First-principles data

| Compound | Space group | Theory | Result |
|---|---|---|---|
| orthorhombic Mo1 Si6 V2 | C222 | r2SCAN meta-GGA | 3d-projected local density of states at the Fermi level per eV per vanadium atom 1.12; 4d-projected local density of states at the Fermi level per eV per molybdenum atom 0.56; 3p-projected local density of states at the Fermi level per eV per silicon atom 0.071 |
| monoclinic Na2 Pa1 S4 Ti1 | P2/m | r2SCAN meta-GGA | 6d-projected local density of states at the Fermi level per eV per protactinium atom 0.082; 5f-projected local density of states at the Fermi level per eV per protactinium atom 0.052; 3d-projected local density of states at the Fermi level per eV per titanium atom 0.15; 3p-projected local density of states at the Fermi level per eV per sulfur atom 0.008 |
| LaRhZn2 | Pmmn | r2SCAN meta-GGA | 5d-projected local density of states at the Fermi level per eV per lanthanum atom 0.68; 4f-projected local density of states at the Fermi level per eV per lanthanum atom 0.082; 4d-projected local density of states at the Fermi level per eV per rhodium atom 0.30; 3d-projected local density of states at the Fermi level per eV per zinc atom 0.008 |
| tetragonal Ag1 Fe2 Hf3 | P4/mmm | r2SCAN meta-GGA | 5d-projected local density of states at the Fermi level per eV per hafnium atom 0.50; 3d-projected local density of states at the Fermi level per eV per iron atom 0.40; 4d-projected local density of states at the Fermi level per eV per silver atom 0.067 |
| monoclinic La6 P1 Te5 | C2/m | r2SCAN+rVV10 | 5d-projected local density of states at the Fermi level per eV per lanthanum atom 0.82; 4f-projected local density of states at the Fermi level per eV per lanthanum atom 0.14; 3p-projected local density of states at the Fermi level per eV per phosphorus atom 0.036; 5s-projected local density of states at the Fermi level per eV per tellurium atom 0.003; 5p-projected local density of states at the Fermi level per eV per tellurium atom 0.061 |
| Ni5Rh2Cu2 | C2/m | r2SCAN meta-GGA | 3d-projected local density of states at the Fermi level per eV per nickel atom 0.90; 4d-projected local density of states at the Fermi level per eV per rhodium atom 0.88; 3d-projected local density of states at the Fermi level per eV per copper atom 0.22 |
| orthorhombic Au2 Pd6 Ti1 | Fmmm | r2SCAN meta-GGA | 3d-projected local density of states at the Fermi level per eV per titanium atom 0.62; 4d-projected local density of states at the Fermi level per eV per palladium atom 0.35; 5d-projected local density of states at the Fermi level per eV per gold atom 0.11 |
| tetragonal Ir9 Pd1 W2 | P4/mmm | r2SCAN meta-GGA | 5d-projected local density of states at the Fermi level per eV per tungsten atom 0.30; 5d-projected local density of states at the Fermi level per eV per iridium atom 0.55; 4d-projected local density of states at the Fermi level per eV per palladium atom 0.59 |
| rhombohedral Ir1 Ta3 V8 | R3m | r2SCAN meta-GGA | 5d-projected local density of states at the Fermi level per eV per tantalum atom 0.55; 3d-projected local density of states at the Fermi level per eV per vanadium atom 0.67; 5d-projected local density of states at the Fermi level per eV per iridium atom 0.74 |
| orthorhombic C7 Mn2 Y5 | Cmmm | r2SCAN meta-GGA | 4d-projected local density of states at the Fermi level per eV per yttrium atom 0.16; 3d-projected local density of states at the Fermi level per eV per manganese atom 0.32; 2p-projected local density of states at the Fermi level per eV per carbon atom 0.070 |
| ScMnFeSi2 | I-4m2 | r2SCAN meta-GGA | 3d-projected local density of states at the Fermi level per eV per scandium atom 0.53; 3d-projected local density of states at the Fermi level per eV per manganese atom 0.48; 3d-projected local density of states at the Fermi level per eV per iron atom 0.55; 3p-projected local density of states at the Fermi level per eV per silicon atom 0.15 |
| tetragonal Cu1 Zr3 | P4/mmm | r2SCAN meta-GGA | 4d-projected local density of states at the Fermi level per eV per zirconium atom 0.72; 3d-projected local density of states at the Fermi level per eV per copper atom 0.089 |
| tetragonal Cu2 Mn1 Sc3 | P4/mmm | r2SCAN meta-GGA | 3d-projected local density of states at the Fermi level per eV per scandium atom 0.62; 3d-projected local density of states at the Fermi level per eV per manganese atom 0.50; 3d-projected local density of states at the Fermi level per eV per copper atom 0.082 |
| Sc4As2PS | P2/m | r2SCAN meta-GGA | 3d-projected local density of states at the Fermi level per eV per scandium atom 0.37; 4s-projected local density of states at the Fermi level per eV per arsenic atom 0.001; 4p-projected local density of states at the Fermi level per eV per arsenic atom 0.063; 3p-projected local density of states at the Fermi level per eV per phosphorus atom 0.055; 3p-projected local density of states at the Fermi level per eV per sulfur atom 0.041 |
| monoclinic In3 Mg4 Ni2 | C2/m | r2SCAN meta-GGA | 3d-projected local density of states at the Fermi level per eV per nickel atom 0.35; 5s-projected local density of states at the Fermi level per eV per indium atom 0.048; 5p-projected local density of states at the Fermi level per eV per indium atom 0.38 |
| Au2Zn7 | P-3m1 | r2SCAN meta-GGA | 5d-projected local density of states at the Fermi level per eV per gold atom 0.041; 3d-projected local density of states at the Fermi level per eV per zinc atom 0.005 |
| monoclinic Ag6 Se2 Te1 | C2/c | r2SCAN meta-GGA | 4d-projected local density of states at the Fermi level per eV per silver atom 0.006; 5s-projected local density of states at the Fermi level per eV per tellurium atom 0.001; 5p-projected local density of states at the Fermi level per eV per tellurium atom 0.036; 4p-projected local density of states at the Fermi level per eV per selenium atom 0.033 |
| NbCuZnGa | Pmmm | r2SCAN meta-GGA | 4d-projected local density of states at the Fermi level per eV per niobium atom 1.06; 3d-projected local density of states at the Fermi level per eV per copper atom 0.14; 3d-projected local density of states at the Fermi level per eV per zinc atom 0.015; 4s-projected local density of states at the Fermi level per eV per gallium atom 0.002; 4p-projected local density of states at the Fermi level per eV per gallium atom 0.11 |
| tetragonal As2 Nb1 Ni1 Sr1 | I4̄m2 | r2SCAN meta-GGA | 4d-projected local density of states at the Fermi level per eV per strontium atom 0.31; 4d-projected local density of states at the Fermi level per eV per niobium atom 1.87; 3d-projected local density of states at the Fermi level per eV per nickel atom 0.69; 4s-projected local density of states at the Fermi level per eV per arsenic atom 0.022; 4p-projected local density of states at the Fermi level per eV per arsenic atom 0.18 |
| orthorhombic Al1 Ir2 La2 | Cmce | r2SCAN meta-GGA | 5d-projected local density of states at the Fermi level per eV per lanthanum atom 0.88; 4f-projected local density of states at the Fermi level per eV per lanthanum atom 0.099; 5d-projected local density of states at the Fermi level per eV per iridium atom 0.38; 3p-projected local density of states at the Fermi level per eV per aluminum atom 0.68 |
| tetragonal Co12 Cr1 V3 | P4/mmm | r2SCAN meta-GGA | 3d-projected local density of states at the Fermi level per eV per vanadium atom 0.33; 3d-projected local density of states at the Fermi level per eV per chromium atom 0.46; 3d-projected local density of states at the Fermi level per eV per cobalt atom 0.76 |
| Hf3Rh4As4 | Pm | r2SCAN meta-GGA | 5d-projected local density of states at the Fermi level per eV per hafnium atom 0.74; 4d-projected local density of states at the Fermi level per eV per rhodium atom 0.84; 4s-projected local density of states at the Fermi level per eV per arsenic atom 0.026; 4p-projected local density of states at the Fermi level per eV per arsenic atom 0.35 |
| SrSi | Cmcm | r2SCAN meta-GGA | 4d-projected local density of states at the Fermi level per eV per strontium atom 0.50; 3p-projected local density of states at the Fermi level per eV per silicon atom 0.22 |
| Pt3Cu2Zn | P-3m1 | r2SCAN meta-GGA | 5d-projected local density of states at the Fermi level per eV per platinum atom 0.30; 3d-projected local density of states at the Fermi level per eV per copper atom 0.20; 3d-projected local density of states at the Fermi level per eV per zinc atom 0.006 |
| LaRe4GeSi | Amm2 | r2SCAN meta-GGA | 5d-projected local density of states at the Fermi level per eV per lanthanum atom 0.24; 4f-projected local density of states at the Fermi level per eV per lanthanum atom 0.067; 5d-projected local density of states at the Fermi level per eV per rhenium atom 0.61; 4s-projected local density of states at the Fermi level per eV per germanium atom 0.014; 4p-projected local density of states at the Fermi level per eV per germanium atom 0.16; 3p-projected local density of states at the Fermi level per eV per silicon atom 0.13 |
| orthorhombic Al4 Ba1 Pd1 | Cmcm | r2SCAN meta-GGA | 5d-projected local density of states at the Fermi level per eV per barium atom 0.40; 4d-projected local density of states at the Fermi level per eV per palladium atom 0.12; 3p-projected local density of states at the Fermi level per eV per aluminum atom 0.27 |
| Zr2Ti4Zn3N3 | C2/c | r2SCAN meta-GGA | 4d-projected local density of states at the Fermi level per eV per zirconium atom 0.64; 3d-projected local density of states at the Fermi level per eV per titanium atom 0.82; 3d-projected local density of states at the Fermi level per eV per zinc atom 0.018; 2p-projected local density of states at the Fermi level per eV per nitrogen atom 0.060 |
| orthorhombic Ag1 Al3 Zn2 | Cmc2₁ | r2SCAN meta-GGA | 4d-projected local density of states at the Fermi level per eV per silver atom 0.036; 3d-projected local density of states at the Fermi level per eV per zinc atom 0.010; 3p-projected local density of states at the Fermi level per eV per aluminum atom 0.23 |
| Ba4YSn3O12 | Im-3m | r2SCAN meta-GGA | 5d-projected local density of states at the Fermi level per eV per barium atom 0.031; 4d-projected local density of states at the Fermi level per eV per yttrium atom 0.007; 5s-projected local density of states at the Fermi level per eV per tin atom 0.00; 5p-projected local density of states at the Fermi level per eV per tin atom 0.005; 2p-projected local density of states at the Fermi level per eV per oxygen atom 0.60 |
| tetragonal Ag3 Au4 Mg1 | I4/mmm | r2SCAN meta-GGA | 4d-projected local density of states at the Fermi level per eV per silver atom 0.039; 5d-projected local density of states at the Fermi level per eV per gold atom 0.082 |
| orthorhombic Cu1 Sc3 Si2 | Pnma | r2SCAN meta-GGA | 3d-projected local density of states at the Fermi level per eV per scandium atom 0.86; 3d-projected local density of states at the Fermi level per eV per copper atom 0.11; 3p-projected local density of states at the Fermi level per eV per silicon atom 0.17 |
| Ni5SiTe2 | I4/mmm | r2SCAN+rVV10 | 3d-projected local density of states at the Fermi level per eV per nickel atom 0.53; 3p-projected local density of states at the Fermi level per eV per silicon atom 0.25; 5s-projected local density of states at the Fermi level per eV per tellurium atom 0.005; 5p-projected local density of states at the Fermi level per eV per tellurium atom 0.44 |